DFT results

Calculations on CsMoH2Br8 (P-1) with HSE06 yield a computed band gap of 1.12 eV. Calculations on TiNi4Al5 (P4/mmm) with PBEsol+SOC yield a density of states within about 0.2 eV of the Fermi level of 0.503 states/eV per atom. With r2SCAN with HSE06 band edges, we obtain for Sr on Hf's site in Sr2Hf3O8 (C2/m) (site 4h at 0 0.26 0.5) a transition level above valence band (-1/-2) of 1.72 eV and a transition level below conduction band (-1/-2) of 4.23 eV. Calculations on SrPd5 (P6/mmm) with LDA yield a density of states within about 0.2 eV of the Fermi level of 0.864 states/eV per atom. With PBEsol, we obtain for half-Heusler TiIrAs (F-43m) a shear modulus of 66 GPa and a Young's modulus of 177 GPa. With r2SCAN+rVV10, we obtain for Ta3SBr7 (Cm) an elastic constant (C46) of 2.3 GPa. With r2SCAN+rVV10, we obtain for a bilayer with WSeTe on top of WSe2 a binding energy of 17.67 meV/Å², a spacing of 3.754 Å and an interface dipole of -0.061 eV. With r2SCAN+rVV10, we obtain for TlLaSeS (R3m) a mean electron effective mass of 1.60 m_e. Calculations on LiSr4Tl3 (R-3m) with r2SCAN yield a formation energy of -0.42 eV/atom. With r2SCAN+rVV10, we obtain for AlZr3N2 (P6_3/mmc) a shear modulus of 113 GPa and a Young's modulus of 277 GPa. Calculations on Ru2HfGa (Fm-3m) with r2SCAN yield a states at Fermi level with spin-orbit coupling of 0.90 per eV per atom. With r2SCAN+rVV10, we obtain for NaPuCl6 (Fm-3m) a computed least direct gap of 0.93 eV and a computed band gap with spin-orbit coupling of 1.16 eV. Calculations on TiAgNiAl (F-43m) with HSE12s yield a density of states within about 0.2 eV of the Fermi level of 0.390 states/eV per atom and a mean Fermi velocity of 4.992 10⁵ m/s. Calculations on La6PSe3S2 (C2/m) with r2SCAN+rVV10 yield a volume of 27.1 Å³/atom. With r2SCAN, we obtain for Zr3NiIr2In2Al (Amm2) a mean Bader basin volume (Zr) of 13.8 Å³, a mean Bader basin volume (Ni) of 19.1 Å³, a mean Bader basin volume (Ir) of 26.3 Å³, a mean Bader basin volume (In) of 19.8 Å³ and a mean Bader basin volume (Al) of 8.6 Å³. With r2SCAN, we obtain for Ba2MgH6 (P-3m1) (T = 300 K) a frequency below which heat is carried in 100 nm grains (50%) of 65 cm-1 and a frequency below which heat is carried in 100 nm grains (90%) of 106 cm-1. With r2SCAN, we obtain for Ba2Ga7Ge (P-4m2) an absorption of a small sphere in water (400 to 700 nm) of 11 μm²/μm³ and an absorption of a small sphere in water (700 to 1350 nm) of 4.1 μm²/μm³. Calculations on a neutral In vacancy (V_In) in Ca3In2As4 (Pnnm) (In-rich limit) with r2SCAN+rVV10 yield a unrelaxed formation energy of 3.35 eV. With r2SCAN, we obtain for PbMgTeO6 (P-31c) an energy above hull of 13 meV/atom, a cohesive energy of 4.15 eV/atom, a density of 7.12 g/cm³ and a formation energy with spin-orbit coupling of -1.459 eV/atom. Calculations on CaAtBr (C2/m) with r2SCAN+rVV10 yield a mean Bader basin volume (Ca) of 14.4 Å³, a mean Bader basin volume (At) of 57.4 Å³ and a mean Bader basin volume (Br) of 41.6 Å³. With PET-OMAD-S (machine-learned potential), we obtain for ReB2 (rhenium diboride) (R-3m) (biaxially strained by +1.6% in the (10-10) plane, cell otherwise fixed) a lowest optical phonon at the zone centre (negative if imaginary) of 84.31 cm⁻¹. With vdW-DF-cx, we obtain for ordered InFeS0.5Te1.5 (P3m1) a density of states within about 0.2 eV of the Fermi level of 0.520 states/eV per atom, a spin polarisation near the Fermi level of 6.54 % and a largest spin moment on one atom of 2.479 μB. Calculations on calcium ferrite-type CaAl2O4 (Pnma) (under an applied pressure of 12 GPa) with HSE06 yield a computed smallest direct gap of 6.814 eV and a hole mass (harmonic mean over directions) of 1.270 m_e. Calculations on K on the Mo site (K_Mo) in MoP (molybdenum phosphide) (P3m1) (1/18 substitution) with SCAN+rVV10 yield a density of states within about 0.4 eV of the Fermi level of 0.370 states/eV per atom.